We ran r²SCAN on La₃CuGa₃Ge₂ [P6̄2m] and found that its E_f is -0.68 eV atom⁻¹.
When orthorhombic copper monotelluride is calculated with PBEsol+SOC, the unscreened plasma energy ħω_pl is 5.2 eV, the rms electron speed at EF is 0.81 ×10⁶ m/s, the spin-summed density of states at the Fermi energy is 0.35 per eV per atom, the electron-phonon coupling parameter λep is 0.55, the electron–phonon transport coupling constant λtr is 0.86 and the λtr-weighted median phonon energy is 6.1 meV.